Simulation summary

GdB2–GaN(10-10) interface / r2SCAN meta-GGA / interfacial energy γ 0.55 J/m²
1T-ZrS2 (P-3m1) / r2SCAN+D3(BJ) / average volume per atom 23 Å^3/atom
ordered SnSe0.625S0.375 (#1) / HSE06 hybrid DFT (remark: doubtful: it includes the strain energy of another functional's geometry) / mixing energy relative to SnS and SnSe in the Cmc21 structure 5.022 meV per atom
BaGa4Pt2 (#71) / r2SCAN meta-GGA / unscreened Drude plasma frequency ħω_p 5.14 eV / lowest bare plasma energy over all polarisations 4.03 eV / lowest-energy plasmon 12.60 eV / localised surface plasmon Q factor (−ε1/ε2) for 633 nm light 0.54 / total solar absorptance of an opaque surface 38 % / daylight transmittance of a 10 nm film 35 %
AsNb9O25 (#5) / r2SCAN+rVV10 / shear modulus 75 GPa / modulus of elasticity in tension 195 GPa
ZnGeAs2 (P-4m2) / r2SCAN meta-GGA / As quadrupolar asymmetry parameter ηQ 0.64 / abs(CQ) for As 162 MHz / highest-frequency As NQR line 86.4 MHz
LaY2Ru (Cmcm) / r2SCAN meta-GGA / fractional change in magnetic moment per fractional change in volume 2.32 / bulk modulus −V(∂P/∂V) 42.9 GPa
Ag3B5Pt9 (#189) / r2SCAN meta-GGA / shortest Pt–B distance 2.24 Å / shortest Pt–Ag distance 2.74 Å
LiPa2PuS4 (#10) / r2SCAN meta-GGA / E_form -1.8 eV/atom
Au2YZn (#62) / r2SCAN meta-GGA / (ρλ)_max (worst transport axis) 25.7 ×10⁻¹⁶ Ω m²
As2RhSc6 (#189) / r2SCAN meta-GGA / λ_dip (reflectance) 520 nm / reflectivity at the bottom of the spectral dip 33 %
AgBa8In2 (#12) / r2SCAN meta-GGA / fractional change in magnetic moment per fractional change in volume 1.22 / bulk modulus −V(∂P/∂V) 13.3 GPa